When ternesite (calcium silicosulfate) is calculated with DFT-r2SCAN, the free path beyond which half of the heat is carried at 300 K by the Boltzmann equation in r2SCAN is 2.6 nm and the share of the heat-carrying phonons' scattering that is by four-phonon collisions at 300 K by the Boltzmann equation in r2SCAN is 29.0 %.